Calculated properties

- NdSe2 (space group P21/c): r2SCAN+rVV10 unit-cell volume 297.0 Å³, number of formula units Z 4
- hexagonal Be2Hf (space group P6/mmm): HISS unit-cell volume 39.23 Å³, number of formula units Z 1, volume per atom 13.08 Å³
- Ta2TiC3 (space group Immm): SevenNet-0 (machine-learned potential) unit-cell volume (Z = 2) 130.8 Å³
- trigonal Ta2Pt2SSe7 (space group P3m1): rev-vdW-DF2 unit-cell volume 262.2 Å³, number of formula units Z 1, volume per atom 21.85 Å³
- Si5GeN8 (space group I-4): r2SCAN meta-GGA unit-cell volume (28 atoms) 275.0 Å³
- Ga4Te2SeS (space group P3m1): PBE+D3(BJ) unit-cell volume (8 atoms) 211.6 Å³, volume per atom 26.45 Å³
- rhombohedral Sn2Ni2NbSc (space group R3m): r2SCAN+rVV10 unit-cell volume (hexagonal axes) 325.1 Å³, number of atoms in the cell 18, volume per atom 18.06 Å³
- RbAgTe (space group P4/nmm): DFT (PBEsol) unit-cell volume 188.9 Å³, number of atoms in the cell 6, volume per atom 31.48 Å³
- BeHg2STe2 (space group P63mc): r2SCAN meta-GGA unit-cell volume 333.6 Å³, number of atoms in the cell 12
- tetragonal SrLiN (space group P4_2/mmc): B3LYP unit-cell volume (Z = 2) 109.3 Å³
- monoclinic TaScS4 (space group P2/m): rev-vdW-DF2 unit-cell volume (6 atoms) 124.3 Å³
- TaMoSiC3 (space group Cm): PET-OMAD-S (machine-learned potential) unit-cell volume 147.7 Å³, number of atoms in the cell 12
- cubic PbAgCs2Cl6 (space group Fm-3m): DFT (PBEsol) unit-cell volume 1191 Å³, number of formula units Z 4, volume per atom 29.77 Å³
- rhombohedral Al2Co4VCr (space group R-3m): PET-OMat-S (machine-learned potential) unit-cell volume (hexagonal axes, 24 atoms) 281.8 Å³
- trigonal ZnHg5STe5 (space group P3m1): Stillinger-Weber (force field) unit-cell volume 373.8 Å³, number of formula units Z 1, volume per atom 31.15 Å³
- triclinic NaCa4B3O9 (space group P1): r2SCAN meta-GGA unit-cell volume 197.7 Å³, number of formula units Z 1